## Ni4Be3Si [R-3m]
DFT-r2SCAN results
reflectance (450 nm): 45 %
reflectance (550 nm): 53 %
reflectance (633 nm): 56 %
reflectance (650 nm): 57 %

## Zn2BeO3 [Imm2], missing Be atom (VBe)
r2SCAN with HSE06 band edges results
emission width at 300 K (electron capture at charge -1): 0.51 eV

## LiHgPd2F8 [C2/m]
DFT-r2SCAN results
energy above hull: 60 meV/atom
cohesive energy: 3.17 eV/atom
density: 5.93 g/cm³
formation energy with spin-orbit coupling: -1.731 eV/atom

## claudetite (As2O3) [P21/c], n-type conduction
HSE06 with spin–orbit coupling results
Seebeck coefficient at 300 K (doping 1e+18 per cm³): -542 μV/K
Seebeck coefficient at 300 K (doping 1e+19 per cm³): -345 μV/K
Seebeck coefficient at 300 K (doping 1e+20 per cm³): -162 μV/K
Seebeck coefficient at 300 K (doping 1e+21 per cm³): -49 μV/K

## ScZr4Ru5 [P4/mmm]
DFT-r2SCAN results
colour CIELAB (L*): 75
colour CIELAB (a*): 4
colour CIELAB (b*): 2
colour CIELAB (C*): 4

## Sr2PbB3P3O15 [C2], uniaxial strain ε = +3% along [100]
DFT-r2SCAN results
longest distance from B to its first shell of neighbours: 1.525 Å
mean transverse strain: -0.676 %

## La2MnRhSi4 [Amm2]
DFT-r2SCAN results
plasma frequency: 1.91 eV
rms Fermi velocity: 2.53 ×10⁵ m/s
resistivity times mean free path: 36.4 ×10⁻¹⁶ Ω m²
lowest plasma frequency: 1.86 eV
highest plasma frequency: 1.94 eV
resistivity times mean free path along best axis: 33.9 ×10⁻¹⁶ Ω m²

## LaPt4Ga2Al [R-3m]
DFT-r2SCAN results
resistivity times mean free path along worst axis: 51.9 ×10⁻¹⁶ Ω m²